crystal & space group & method & phonon energy at which the cumulative resistivity at 77 K reaches 50% of its total [meV] \\
\hline
kotulskite (PdTe) & P63/mmc & r²SCAN & 9.0 \\
HfZr2N3 & P-3m1 & r²SCAN & 19 \\
Ta4Nb4Ru & I4/mmm & PBEsol with spin–orbit coupling & 16 \\
Ba4RhAuZn2 & P-6m2 & r²SCAN & 7.1 \\
PtIn2 & Fm-3m & r²SCAN & 11 \\
Ni2Zn3Si & Fd-3m & r²SCAN & 16 \\
ordered Ta0.5Nb0.5Pt & Cmmm & r²SCAN & 15 \\
YB12 & Fm-3m & r²SCAN & 22 \\